PBEsol run on CuAu-ordered GaInP2 (P-4m2) finished: unit cell volume = 90.54 Å³, number of formula units Z = 1
PBEsol run on Co2Pt2NiAl5 (Amm2, No. 38) finished: unit cell volume = 253.7 Å³, number of atoms in the cell = 20, volume per atom = 12.69 Å³
r2SCAN+rVV10 run on ullmannite-type PdSbS finished: unit cell volume (Z = 4) = 239.9 Å³
MACE-MPA-0 (machine-learned potential) run on VNb9 (P4/mmm, No. 123) finished: volume of the conventional unit cell = 177.8 Å³, number of formula units Z = 1